MgCaGe (100) surface (No. 62), 11.1 Å film by HSE03+SOC -> surface electron affinity 1.8 eV
CaRbBr₃ (010) surface (No. 62), a half-occupied layer of RbBr termination above Br, from the bulk band edges by HSE06 -> surface electron affinity 1.2 eV
SnSSe, nanosheet by r2SCAN (remark: doubtful) -> electron affinity 5.4 eV
MoCu₃La₄O₁₂ (100) surface (No. 11), O termination above Cu, MoO₄ and 2 O, from the bulk band edges by r2SCAN -> surface electron affinity 5.3 eV
LaCoN3 (P-1), (100) surface, 8.1 Å film by BLYP -> surface electron affinity 2.0 eV
CrNaSi₂O₆ (100) surface (No. 15), a half-occupied layer of NaCr termination above O, from the bulk band edges by HSE06 -> surface electron affinity 0.3 eV
Ba3Y2WO9 (P-3m1), (01-11) surface, ending in Y2WO6 over O, from the bulk band edges by HSE06 -> surface electron affinity 1.6 eV
CaSb2F8 (C2/m), (110) surface, ending in F over F and Sb, from the bulk band edges by HSE06 -> surface electron affinity 1.9 eV
ordered Cd₀.₆Zn₀.₄S (100) surface (No. 44), 7.9 Å film by LDA -> surface electron affinity 4.1 eV
stannite-type CdCu₂GeTe₄ (110) surface, Te termination above 2 Cu, from the bulk band edges by r2SCAN+rVV10 -> surface electron affinity 5.1 eV
LaLi₃As₂ (101̄0) surface (No. 164), 7.5 Å film by r2SCAN+D3(BJ) -> surface electron affinity 3.0 eV
TaYO₄ (111̄) surface (No. 14), O termination above O and O, from the bulk band edges by r2SCAN -> surface electron affinity 3.8 eV
SnInYBr₆ (112̄0) surface (No. 149), 3.7 Å film by LDA -> surface electron affinity 3.7 eV
ScCuS₂ (101̄2) surface (No. 156), S termination above Sc, from the bulk band edges by r2SCAN -> surface electron affinity 4.0 eV
Sr₄OCl₆ (213̄0) surface (No. 186), Cl termination above Cl (out of SrOCl), Cl, a half-occupied layer of Sr, Sr, 2 Cl, a half-occupied layer of Sr, SrO (out of SrOCl) and Cl, from the bulk band edges by HSE06 -> surface electron affinity 1.2 eV
C₆H₄CuN₅ (122) surface (No. 2), CuN termination above N, from the bulk band edges by HSE06 -> surface electron affinity 2.4 eV